Simulation summary

When Ba$_{8}$Ge (#225) is calculated with DFT (r2SCAN), the intermediate principal plasma energy normalized to the largest is 1.